Computed values

perovskite LaYO<sub>3</sub>, pair of La_Y and Y_La antisite defects, charge: 0 by r²SCAN => formation energy of a pair of neighbouring anti-site defects 0.98 eV
SrPdF<sub>4</sub> [I4/mcm], pair of Pd_Sr and Sr_Pd antisite defects, charge: 0 by r²SCAN => formation energy of a pair of neighbouring anti-site defects 2.44 eV
Sc<sub>7</sub>BCl<sub>12</sub> [R3], pair of B_Sc and Sc_B antisite defects, charge: 0 by r²SCAN (remark: ends as another defect, in which an exchanged atom lies far from the site that it was given) => formation energy of a pair of neighbouring anti-site defects 8.53 eV
SrNbF<sub>7</sub> [P2<sub>1</sub>/m], pair of Nb_Sr and Sr_Nb antisite defects, charge: 0 by r²SCAN => formation energy of a pair of neighbouring anti-site defects 5.60 eV
Ba<sub>3</sub>In<sub>2</sub>P<sub>4</sub> [C2/c], pair of Ba_In and In_Ba antisite defects, charge: 0 by r2SCAN+rVV10 => formation energy of a pair of neighbouring anti-site defects 3.03 eV
gittinsite (CaZrSi<sub>2</sub>O<sub>7</sub>), pair of Ca_Zr and Zr_Ca antisite defects, charge: 0 by r²SCAN => formation energy of a pair of neighbouring anti-site defects 1.73 eV
Rh<sub>2</sub>As [Fm-3m], pair of As_Rh and Rh_As antisite defects, charge: 0 by r²SCAN => formation energy of a pair of neighbouring anti-site defects 5.13 eV
Pr2Zn6Ge3 [P-62m], Ge and Zn on each other's sites, charge: 0 by r²SCAN => formation energy of a pair of neighbouring anti-site defects 0.91 eV